First-principles data

Mn3VSe8 in R-3m was studied in r2SCAN+rVV10, where its Mn–Se nearest-neighbor distance equals 2.48 Å and its V–Se nearest-neighbor distance equals 2.50 Å. Within r2SCAN+rVV10, Sr3Mn2Cu2Sb4 in P-3m1 is found to have a Cu–Sb nearest-neighbor distance of 2.61 Å, a Mn–Sb nearest-neighbor distance of 2.71 Å and a Sr–Sb nearest-neighbor distance of 3.33 Å. Within r2SCAN+rVV10, Rb2NdPuTe4 in P2/m is found to have a Pu–Te nearest-neighbor distance of 3.17 Å, a Nd–Te nearest-neighbor distance of 3.18 Å and a Rb–Te nearest-neighbor distance of 3.62 Å. YSc2 in R-3m was studied in r²SCAN, where its closest Sc–Sc contact distance equals 3.28 Å and its closest Y–Y contact distance equals 3.41 Å. Within r²SCAN, IrGe4 in P3121 is found to have an Ir–Ge nearest-neighbor distance of 2.53 Å and a closest Ge–Ge contact distance of 2.56 Å. Ag7Al3 in Pmm2 was studied in r²SCAN, where its Ag–Al nearest-neighbor distance equals 2.70 Å and its closest Ag–Ag contact distance equals 2.84 Å. CaYIrGa in Amm2 was studied in r²SCAN, where its Ir–Ga nearest-neighbor distance equals 2.52 Å, its Y–Ir nearest-neighbor distance equals 2.97 Å and its Ca–Ga nearest-neighbor distance equals 3.04 Å. AuAlTe2 in Ibam was studied in r2SCAN+rVV10, where its Au–Te nearest-neighbor distance equals 2.60 Å and its Al–Te nearest-neighbor distance equals 2.65 Å.